LDA predicts that TiPt2S2Se4 (P3m1) has a formation energy of -0.7 eV atom⁻¹. r²SCAN+rVV10 with HSE06 band edges gives the N_S defect in ZnIn2Se2S2 (P1) (under growth conditions most conducive to the defect, on the 1a site at (0.35, 0.37, 0.25)) a defect formation energy of the +3 charge state for E_F at the valence band edge of 3.81 eV, a defect formation energy of the +2 charge state for E_F at the valence band edge of 3.52 eV, a defect formation energy of the 0 charge state for E_F at the valence band edge of 2.98 eV and a defect formation energy of the -1 charge state for E_F at the valence band edge of 4.02 eV. r2SCAN predicts that ScTi2Ni4Ge4 (Immm) has an absolute value of eQV_zz/h at the titanium nucleus of 15.9 MHz, a highest-frequency Ti NQR line of 3.26 MHz, a principal EFG component V_zz at the Ni site of 1.07 ×10²¹ V/m², an EFG asymmetry (Ni) of 0.08, an absolute value of eQV_zz/h at the nickel nucleus of 4.19 MHz and a highest-frequency Ni NQR line of 2.10 MHz. LDA gives Ag13In3 (Amm2) an average DOS within approximately ±0.4 eV of the Fermi level of 0.297 states/eV per atom. r2SCAN predicts that CrRuAs (Pnma) has a K_0 of 159 GPa. r2SCAN predicts that ScSnIO6 (P312) (+2.4% biaxial strain parallel to (0001)) has a softest optical mode frequency at q = 0 (negative if unstable) of 35.24 cm^-1, a mean high-frequency relative permittivity of 5.013 and a long-wavelength refractive index n_∞ averaged over polarisation directions of 2.239. r2SCAN predicts that Y3Cd4Al2 (C2/m) has a ⟨d_NN⟩ (Cd site, 3-fold coordination) of 2.780 Å. r2SCAN predicts that CdIn2Sn (P4/mmm) has a total magnetic moment per atom of 0.0 Bohr magnetons per atom. HSE06+D3 predicts that Cd5Zn(SH)S5Cl (Cmc21) has a mean atomic volume of 22 Å³/atom. r2SCAN predicts that CaBiO2F (P21/m) has an avg. Bader charge (Ca) of 1.65 e, an avg. Bader charge (Bi) of 1.80 e, an avg. Bader charge (O) of -1.29 e and an avg. Bader charge (F) of -0.87 e. r²SCAN+U gives MgMnVO4 (C2221) a principal EFG component V_zz at the Mg site of -0.87 ×10²¹ V/m², an EFG asymmetry (Mg) of 0.40, an absolute value of eQV_zz/h at the magnesium nucleus of 4.20 MHz, a highest-frequency Mg NQR line of 1.22 MHz, a principal EFG component V_zz at the V site of 5.03 ×10²¹ V/m² and an EFG asymmetry (V) of 0.35. r²SCAN+rVV10 predicts that ScS3 (P21/m) (remark: doubtful) has an average DOS within approximately ±0.4 eV of the Fermi level of 0.164 states/eV per atom.